Simulation summary

monoclinic InLaSr2Te4 (space group P2/m, No. 10)
functional: DFT-r2SCAN
remark: doubtful: the gap is so narrow that the bands may be inverted
hole mass (harmonic mean over directions): 0.442 m_e

cubic KF (100) grown on orthorhombic CsO (011)
functional: r2SCAN+rVV10
work of separation: 0.183 J/m²
shortest distance across: 3.25 Å
interface dipole: 0.335 eV

tetragonal CaCuFTe (space group P4/nmm, No. 129)
functional: PBEsol+D3(BJ)
energy of formation: -1.90 eV/atom

monoclinic KRbS4W (space group P21/m, No. 11)
functional: r2SCAN+rVV10 shifted to the HSE06 gap
refractive index at 589 nm (at 35° from c): 2.35
refractive index at 589 nm (at 14° from a): 2.41
refractive index at 589 nm (along b): 2.44

tetragonal As2Ca4S (001) surface (space group I-42d, No. 122), outermost layer a half layer of S, subsurface 2 Ca, from the bulk band edges
functional: DFT-r2SCAN
surface ionization energy: 3.81 eV

orthorhombic CuEr2Ge6 (space group Amm2, No. 38)
functional: DFT-r2SCAN
mean Bader basin volume (Er): 16.1 Å³
mean Bader basin volume (Cu): 13.9 Å³
mean Bader basin volume (Ge): 20.8 Å³

trigonal OSc6 (10-10) surface (space group P-31m, No. 162), outermost layer 2 Sc, subsurface Sc2O
functional: DFT-r2SCAN
tensile surface stress averaged over directions: 1.7 N/m

Sc-for-Al or Sc-for-Ga substitution at the heterointerface of AlN on (0001)-oriented GaN, 2.85×10¹⁴ per cm²
functional: DFT-HSE06
segregation energy (from the interior of GaN): -0.09 eV
segregation energy (from the interior of AlN): 0.04 eV
partition energy (inside AlN less inside GaN): -0.14 eV
shift of the band offsets (AlN less GaN): -0.03 eV